Calculated properties

formula, symmetry, system, method, result, experiment
triclinic C12H4F4Cl2O2, P-1, at 2 GPa, rVV10, cell volume per atom 11.0 A^3/atom, -
tetragonal SnZn4Au2, P4_2/mnm, -, r2SCAN, 5d-projected local density of states at the Fermi level per eV per gold atom 0.064; 3d-projected local density of states at the Fermi level per eV per zinc atom 0.006; 5s-projected local density of states at the Fermi level per eV per tin atom 0.054; 5p-projected local density of states at the Fermi level per eV per tin atom 0.61, -
orthorhombic Y2SrGeN4, Cmcm, -, r2SCAN, "hole effective mass along the a axis 0.80 mₑ; m*h,b 1.6 mₑ; mh* along c 1.9 mₑ", -
monoclinic C6H10S6, C2, at 6 GPa, evGW0@PBEsol, calculated minimum direct band gap 3.062 eV, -
Al2VCl8, C2/c, -, r2SCAN+U+rVV10, Vzz(Al) -1.74 ×10²¹ V/m²; ηQ(Al) 0.52; Al NQCC (absolute value) 6.16 MHz; maximum aluminum nuclear quadrupole resonance (NQR) frequency 1.76 MHz; Vzz(V) -0.41 ×10²¹ V/m²; ηQ(V) 0.07, -
monoclinic NiTa2As, P2_1/m, -, MACE-MPA-0 (machine-learned potential), cell volume per atom 15.2 A^3/atom, -
AlPO4-31, R-3, -, r2SCAN, ΔE_hull 15 meV atom⁻¹; E_coh 5.90 eV atom⁻¹; calculated density 1.93 g/cm^3, "AlPO4 (berlinite (trigonal), P3121): density = 2.63 g/cm³ (from lattice parameters)"
orthorhombic PbLi4O4(110) surface, Cmcm, "outermost layer Li, subsurface 2 Li", r2SCAN, calculated energy gap at the surface 1.95 eV, -